DFT results

Within DFT-r2SCAN, antiperovskite Co₃InN is found to have a ZPE of 47.9 meV/atom and a constant-volume specific heat (Cv, 298 K) of 0.351 kJ/(kg K).